1. monoclinic CrPb2SbO6 [C2/m]: PBEsol unit cell volume (20 atoms) 248.1 Å³, volume per atom 12.40 Å³
2. orthorhombic CrSbO4 [Cmmm]: r²SCAN+U+rVV10 unit cell volume (12 atoms) 128.6 Å³
3. Na2BiSnCl8 [P2/m]: r²SCAN+rVV10 unit cell volume 323.9 Å³, number of atoms in the cell 12, volume per atom 26.99 Å³
4. Nd2MnMoO6 [P21/c]: r²SCAN+U unit cell volume 258.4 Å³, number of atoms in the cell 20
5. orthorhombic Sr2OSe [Cmcm]: PBEsol unit cell volume 397.3 Å³, number of formula units Z 4
6. tetragonal InIr2W [P4/mmm]: r²SCAN+SOC unit cell volume (Z = 1) 63.26 Å³
7. tetragonal In2PSb [P-4m2]: PBE unit cell volume 247.3 Å³, number of formula units Z 2, volume per atom 30.92 Å³
8. orthorhombic GaIn3Se4 [Cmcm]: HISS unit cell volume 904.1 Å³, number of formula units Z 4, volume per atom 28.25 Å³
9. GaSe [F-43m]: r²SCAN+D3(BJ) unit cell volume (8 atoms) 223.5 Å³
10. orthorhombic Zr2ScKO6 [Amm2]: revTPSS unit cell volume 284.5 Å³, number of formula units Z 2, volume per atom 14.22 Å³
11. monoclinic InSrF5 [C2/c]: r²SCAN unit cell volume 356.7 Å³, number of atoms in the cell 28
12. monoclinic NiNb2S4 [C2/m]: r²SCAN unit cell volume 235.6 Å³, number of atoms in the cell 14
13. Rb2SnCl2F2 [I4/mmm]: r²SCAN+rVV10 unit cell volume (14 atoms) 362.5 Å³, volume per atom 25.89 Å³
14. tetragonal Ag2SrSi2 [I4/mmm]: PBEsol unit cell volume 195.6 Å³, number of formula units Z 2
15. TlBe2CrF8 [R-3]: r²SCAN+U unit cell volume (hexagonal axes) 481.3 Å³, number of atoms in the cell 36
16. rhombohedral TaTlF6 [R-3]: r²SCAN unit cell volume (hexagonal axes) 390.2 Å³, number of atoms in the cell 24, volume per atom 16.26 Å³
17. orthorhombic RbGe2Br5 [Cmcm]: r²SCAN+rVV10 unit cell volume 1000 Å³, number of formula units Z 4
18. rutile HfO2: LDA unit cell volume (6 atoms) 72.35 Å³, volume per atom 12.06 Å³
19. Rb5NaS2Te [P4/mmm]: HISS unit cell volume 445.4 Å³, number of atoms in the cell 9
20. orthorhombic NbTa [Cmme]: SevenNet-0 (machine-learned potential) unit cell volume 146.4 Å³, number of formula units Z 4
21. rhombohedral CoPrO3 [R-3c]: r²SCAN unit cell volume (hexagonal axes, 30 atoms) 324.9 Å³
22. V2O5 [Ama2]: HSE06 unit cell volume (28 atoms) 505.7 Å³
23. tetragonal GaZn2CuSe4 [I-4]: r²SCAN unit cell volume 356.0 Å³, number of formula units Z 2
24. orthorhombic CrNdB4 [Pbam]: PBEsol unit cell volume 244.1 Å³, number of atoms in the cell 24